Q: What does r2SCAN give for Fe5CoIr6 (C2/m)?
A: The ΔE_hull is 35 meV atom⁻¹, the cohesive energy is 6.04 eV atom⁻¹, the N(EF) is 0.56 per eV per atom, the γ_bare is 15.8 mJ/(mol K²), the ρ_calc is 15.59 g/cm3 and the formation energy E_f calculated with spin–orbit coupling (SOC) is -0.137 eV atom⁻¹.

Task: estimate the r²SCAN, quasi-harmonic to first order, at constant pressure, with the electrons' part, if any result for rhombohedral Ca₃MgAl₆O₁₃ (R3m, no. 160).
Answer: heat capacity at constant pressure at room temperature (r2SCAN) 398 J/(mol K)

Q: What does r2SCAN give for monoclinic Au₂GaBi (C2/m, no. 12)?
A: The ΔE_hull is 62 meV atom⁻¹, the cohesive energy is 3.05 eV atom⁻¹, the N(EF) is 0.39 per eV per atom, the γ_bare is 3.72 mJ/(mol K²), the ρ_calc is 12.87 g/cm3 and the formation energy E_f calculated with spin–orbit coupling (SOC) is -0.038 eV atom⁻¹.

Task: estimate the PBEsol+DMFT result for SrRhGe3 (I4mm).
Answer: Sommerfeld coefficient 4.195 mJ/(mol K²)